Compound; Symmetry; System; Functional; Remark; Result
cubic YScMgIn; F-43m, no. 216; -; r2SCAN meta-GGA; -; mean atomic volume 24.5 A^3/atom
orthorhombic Sr4Ag3Sn; Pmm2, no. 25; -; r2SCAN meta-GGA; -; total DOS at the Fermi energy calculated with SOC 0.66 per eV per atom
LuHfTaO6; Pc; -; HSE06 hybrid DFT; -; "optical permittivity ε_opt 4.19; lowest optical phonon frequency at Γ 50 1/cm; wavenumber of the highest vibrational mode at the Brillouin zone center with TO–LO splitting 862 1/cm"
pre-perovskite PbTiO3; -; Ho-on-Pb substitution; r²SCAN with HSE06 band edges; "further charges may be stable; 4f levels left out"; donor level (+/0) above E_v 3.37 eV
trigonal Hf3Zr3MnSn2; P31m, no. 157; neutral Sn interstitial, 27-atom cell, chemical potentials of the pure elements; HSE06 hybrid DFT; doubtful: it includes the strain energy of another functional's geometry; formation enthalpy 2.36 eV
trigonal Ca3TeSe2; P-3m1, no. 164; hole-type charge carriers; r²SCAN with spin–orbit coupling; -; "Seebeck coefficient (1e+18 cm⁻³ doping, 300 K) 419 uV/K; Seebeck coefficient (1e+19 cm⁻³ doping, 300 K) 230 uV/K; Seebeck coefficient (1e+20 cm⁻³ doping, 300 K) 85 uV/K; Seebeck coefficient (1e+21 cm⁻³ doping, 300 K) 27 uV/K"
La3SnN2; Pmmn; -; r²SCAN+rVV10; -; "Sn 5p orbital occupancy per atom 2.9; DOS-weighted average of E − E_F over occupied Sn 5p states -0.77 eV; N 2p orbital occupancy per atom 3.8; DOS-weighted average of E − E_F over occupied N 2p states -1.97 eV"
orthorhombic HfTa2C3; Immm, no. 71; -; r2SCAN meta-GGA; -; "plasma frequency along the a axis 6.9 eV; plasma energy ħω_p in the b direction 7.3 eV; plasma frequency ω_p along c 6.2 eV"
tetragonal ScHfWO6; P42nm, no. 102; -; r²SCAN+U; -; asymptotic Curie temperature -6.3 K
monoclinic PaGeO4Cl; C2/m, no. 12; -; r²SCAN with spin–orbit coupling; -; "spin splitting ΔE_VB 0.00 meV; α (VB spin splitting) 0.00 eV Å; CB spin splitting 0.00 meV; spin-splitting strength α in the conduction band 0.00 eV Å"
orthorhombic BaGe2O2N2; Pbcn, no. 60; -; r2SCAN meta-GGA; -; electron band mass 0.67 m₀
polar orthorhombic ZrO2; -; Na interstitial defect; r²SCAN with HSE06 band edges; further charges may be stable; "donor level (+/0) above E_v 4.85 eV; donor level (+/0) below E_c 0.65 eV"
triclinic Ba2As2O7; P-1, no. 2; -; PBE0; -; mean atomic volume 17.0 A^3/atom
trigonal KGeO6I; P312, no. 149; uniaxially strained by -1.2% along [1-100]; r2SCAN meta-GGA; -; mean atomic volume 14.6 A^3/atom
tetragonal V2CrIr9; P4/mmm, no. 123; -; r2SCAN meta-GGA; -; DOS at the Fermi level 0.64 per eV per atom
A15 Nb3Si; Pm-3n; neutral Nb vacancy, Nb-rich; r2SCAN meta-GGA; -; "formation energy without structural relaxation 2.35 eV; change in total magnetic moment 0.0 μ_B"
CuxAg1−xGaSe2 (x = 0.125); I-42d, no. 122; statistically disordered mixed crystal; HSE06 hybrid DFT; -; "calculated electronic band gap E_g with SOC included 1.33 eV; calculated E_g bowing factor 0.35 eV"
monoclinic Cs2Rb2P2O7; C2/m, no. 12; -; r2SCAN meta-GGA; -; "principal EFG component V_zz at the Cs site -4.01 ×10²¹ V/m²; electric field gradient asymmetry η at the cesium nucleus 0.11; unsigned quadrupole coupling constant (QCC) of Cs 0.332 MHz; highest ν_NQR(Cs) 0.071 MHz; principal EFG component V_zz at the P site 8.06 ×10²¹ V/m²; electric field gradient asymmetry η at the phosphorus nucleus 0.11"
rhombohedral SrAlF6; R-3m, no. 166; -; r2SCAN meta-GGA; -; "principal EFG component V_zz at the Sr site 4.97 ×10²¹ V/m²; electric field gradient asymmetry η at the strontium nucleus 0.00; unsigned quadrupole coupling constant (QCC) of Sr 36.7 MHz; highest ν_NQR(Sr) 6.11 MHz; principal EFG component V_zz at the Al site -0.43 ×10²¹ V/m²; electric field gradient asymmetry η at the aluminum nucleus 0.00"
InGa5P5Sb; P3m1; -; r2SCAN meta-GGA; -; ΔE_f -0.38 eV per atom
InPu2F8; Cm; -; r2SCAN meta-GGA; -; "magnetization 0.61 T; spin polarization of the density of states at the Fermi level 100 %"
B2AsP; P-4m2; interstitial B; r²SCAN with HSE06 band edges; further charges may be stable; "unpaired-spin count for q = +1 0.00; unpaired-spin count for q = 0 1; unpaired-spin count for q = -1 0.00"
monoclinic Cs3Ca2PaSe6; C2/m, no. 12; -; r²SCAN+rVV10; -; "m_h* at 2° from [101] 1.9 m₀; effective hole mass parallel to b 3.1 m₀; m_h* at 7° from [10−1] 3.2 m₀"
BeAlF5; C2/c; -; r2SCAN meta-GGA; -; "⟨q_Bader⟩(Be) 1.79 e; ⟨q_Bader⟩(Al) 2.65 e; ⟨q_Bader⟩(F) -0.89 e"
orthorhombic Ti3Ru2OsP3 (120) surface; Pnma, no. 62; -; r²SCAN+rVV10; -; workfunction 4.24 eV
orthorhombic HgZn(AsO4)(OH); Pnma, no. 62; -; r2SCAN meta-GGA; -; "As 4s orbital occupancy per atom 0.5; As 4s-band center vs. VBM (occupied states) -8.68 eV; As 4p orbital occupancy per atom 1.2; As 4p-band center vs. VBM (occupied states) -4.70 eV; O 2p orbital occupancy per atom 5.1; O 2p-band center vs. VBM (occupied states) -2.86 eV"
rhombohedral NpH2Br; R-3m, no. 166; -; r²SCAN+rVV10; -; "electron effective mass m_n* (density of states) 10 m₀; conduction band effective density of states N_c at 300 K 7.9e+20 per cm³; energy of the next same-spin conduction band above the lowest conduction band 0.33 eV; hole mass 7.3 m₀; hole density-of-states effective mass 10 m₀; effective DOS N_v (T = 300 K) 8.3e+20 per cm³"
monoclinic GdPaRh2; P21/m, no. 11; -; r2SCAN meta-GGA; -; ρλ product along the least favorable axis 22.7 ×10⁻¹⁶ Ω m²
chalcopyrite BeSnAs2; I-42d; Sn on Be's site; DD-RSH-CAM; further charges may be stable; "double donor level (2+/+) above E_v 1.23 eV; double donor level (2+/+) below E_c 0.10 eV; donor level (+/0) above E_v 1.31 eV; donor level (+/0) below E_c 0.03 eV"
tetragonal Na4IrO5; I4, no. 79; -; r2SCAN meta-GGA; -; "minimum iridium–oxygen bond distance d_min 1.86 angstrom; minimum sodium–oxygen bond distance d_min 2.29 angstrom"
MgPd(100) on top of Mo3Al2C(100); -; -; r²SCAN+rVV10; -; "work of separation 4.15 J m-2; shortest interatomic distance across the interface 2.04 angstrom; contact potential V_c 0.21 eV"
tetragonal NbTe4 (210) surface; P4/mcc, no. 124; -; r²SCAN+rVV10; -; surface energy 0.31 J m-2